Calculated properties

crystal & space group & method & remark & result & experiment \\
\hline
NaCuScCl₆ & C2, no. 5 & r²SCAN & - & E_hull 25 meV/atom; crystal binding energy relative to isolated atoms 3.65 eV per atom; ρ 2.65 g/cm^3 & - \\
Na₆Ge₂S₇ & C2/c, no. 15 & r²SCAN & - & E_hull 0.0 meV/atom; crystal binding energy relative to isolated atoms 3.42 eV per atom; ρ 2.44 g/cm^3 & - \\
CeErTe3 & Cmcm & r2SCAN+rVV10 & 4f levels left out & E_hull 7 meV/atom; ρ 7.02 g/cm^3; M_tot (excl. Er 4f) 0.00 μB per formula unit & - \\
Na2ZnPH & P21/m & r²SCAN & - & E_hull 17 meV/atom; crystal binding energy relative to isolated atoms 2.30 eV per atom; ρ 2.81 g/cm^3 & - \\
Rb₃Tl₃PbCl₈ & R3̄m, no. 166 & r2SCAN+rVV10 & - & E_hull 47 meV/atom; crystal binding energy relative to isolated atoms 3.20 eV per atom; ρ 4.24 g/cm^3; formation enthalpy with spin-orbit coupling -1.600 eV per atom & - \\
alpha-MgCl2 & R-3m & r2SCAN+rVV10 & - & E_hull 0.0 meV/atom; crystal binding energy relative to isolated atoms 3.71 eV per atom; ρ 2.38 g/cm^3 & cohesive energy 3.5514 eV per atom (single crystal, 0 K), density 2.33 g/cm³ (hexagonal) \\
Rb3LiCe2Se6 & C2/m & r2SCAN+rVV10 & - & E_hull 33 meV/atom; crystal binding energy relative to isolated atoms 4.11 eV per atom; ρ 4.59 g/cm^3 & - \\
RaAcAgS3 & C2/m & r2SCAN+rVV10 & - & E_hull 44 meV/atom; crystal binding energy relative to isolated atoms 4.83 eV per atom; ρ 6.37 g/cm^3; formation enthalpy with spin-orbit coupling -1.846 eV per atom & - \\